Q: What does r2SCAN give for AuAg3Ca2Ge2S8 (P2, monoclinic)?
A: The conventional cell volume (16 atoms) is 355.1 Å³.

Task: estimate the r2SCAN result for Sn2GePb (P3m1, trigonal).
Answer: conventional cell volume 134.4 Å³, number of atoms in the cell 4 and volume per atom 33.60 Å³

Q: What does r2SCAN+rVV10 give for praseodymium oxybromide (P4/nmm, tetragonal)?
A: The conventional cell volume is 124.2 Å³ and the number of formula units Z is 2.

Q: What does r2SCAN+D3(BJ) give for Al2Te5 (I4/m, tetragonal)?
A: The conventional cell volume is 441.4 Å³ and the number of atoms in the cell is 14.

Task: estimate the r2SCAN+rVV10 result for Sn2CuNiCo (P3m1, trigonal).
Answer: conventional cell volume (Z = 1) 76.82 Å³

Task: estimate the r2SCAN result for Zn4TeSe2S (I-42m, tetragonal).
Answer: conventional cell volume 371.7 Å³, number of formula units Z 2 and volume per atom 23.23 Å³

Task: estimate the r2SCAN+D3(BJ)-ATM result for AgIn2Ga3S4Se4 (P2).
Answer: conventional cell volume (Z = 1) 343.3 Å³

Task: estimate the r2SCAN result for Co3Ta (I4/mmm, tetragonal).
Answer: conventional cell volume (16 atoms) 193.9 Å³

Q: What does PBEsol give for P2Te2SeS (P-1, triclinic)?
A: The conventional cell volume is 297.1 Å³ and the number of formula units Z is 2.

Task: estimate the optB86b-vdW result for Ba (Im-3m).
Answer: conventional cell volume 116.8 Å³, number of atoms in the cell 2 and volume per atom 58.41 Å³

Task: estimate the r2SCAN+rVV10 result for MnHoPS (P4/nmm, tetragonal).
Answer: conventional cell volume 159.0 Å³ and number of atoms in the cell 8

Task: estimate the PET-MAD-S 1.6 (machine-learned potential) result for Li2SiGe3As6 (P1).
Answer: conventional cell volume 272.5 Å³ and number of formula units Z 1

Task: estimate the PBEsol result for Ca2PbHfO6 (I4/m).
Answer: conventional cell volume (20 atoms) 266.6 Å³ and volume per atom 13.33 Å³

Q: What does r2SCAN give for RuCo2GeSi2 (P4mm) (remark: doubtful)?
A: The conventional cell volume (6 atoms) is 70.24 Å³.

Task: estimate the MEAM (force field) result for Co5Fe4Mn (P2/m, monoclinic).
Answer: conventional cell volume (Z = 1) 115.4 Å³

Q: What does r2SCAN+U give for FeCd2O4 (P21/c, monoclinic)?
A: The conventional cell volume (Z = 2) is 164.5 Å³ and the volume per atom is 11.75 Å³.

Task: estimate the r2SCAN+rVV10 result for Au3Tl2Te2 (R-3m).
Answer: conventional cell volume (hexagonal axes, Z = 3) 569.9 Å³

Task: estimate the PET-OMAD-S (machine-learned potential) result for WN (I4/mmm).
Answer: conventional cell volume (8 atoms) 92.34 Å³

Q: What does r2SCAN give for ScCu4S4 (I-42m, tetragonal)?
A: The conventional cell volume (18 atoms) is 321.5 Å³.

Q: What does SevenNet-l3i5 (machine-learned potential) give for AlCdB4 (Immm, orthorhombic)?
A: The conventional cell volume (Z = 2) is 123.5 Å³.

Q: What does r2SCAN give for Li2MgSiSe4 (Pmn21, orthorhombic)?
A: The conventional cell volume (16 atoms) is 378.0 Å³ and the volume per atom is 23.62 Å³.

Q: What does r2SCAN give for NbGe2 (P6222)?
A: The conventional cell volume (Z = 3) is 145.5 Å³ and the volume per atom is 16.17 Å³.

Q: What does MACE-MPA-0 (machine-learned potential) give for Cu2CaSrSe4 (P4/mmm, tetragonal)?
A: The conventional cell volume (8 atoms) is 194.6 Å³.

Q: What does r2SCAN give for LuAsO3 (Pnma, orthorhombic)?
A: The conventional cell volume (20 atoms) is 263.4 Å³.

Q: What does PBEsol give for PbGeSSe (R3m, rhombohedral)?
A: The conventional cell volume (hexagonal axes, Z = 3) is 283.7 Å³ and the volume per atom is 23.64 Å³.

Q: What does r2SCAN give for AlZnPd2 (Fm-3m, cubic)?
A: The conventional cell volume is 224.7 Å³, the number of formula units Z is 4 and the volume per atom is 14.04 Å³.

Task: estimate the mBEEF result for Mo3Nb2Ti (Cmmm, orthorhombic).
Answer: conventional cell volume (12 atoms) 192.9 Å³

Task: estimate the PET-OMat-S (machine-learned potential) result for chromium monophosphide (P63/mmc, hexagonal).
Answer: conventional cell volume (4 atoms) 49.15 Å³

Task: estimate the r2SCAN result for Mn6Si2B (P-62m).
Answer: conventional cell volume 107.5 Å³, number of atoms in the cell 9 and volume per atom 11.95 Å³

Q: What does PBEsol give for GaAl3As4 (Cc)?
A: The conventional cell volume is 731.9 Å³, the number of formula units Z is 4 and the volume per atom is 22.87 Å³.

Task: estimate the r2SCAN+rVV10 result for Ba2IrSi (R3m).
Answer: conventional cell volume (hexagonal axes) 414.0 Å³ and number of formula units Z 3

Task: estimate the r2SCAN+rVV10 result for VHfF6 (Fm-3m, cubic).
Answer: conventional cell volume 531.5 Å³ and number of formula units Z 4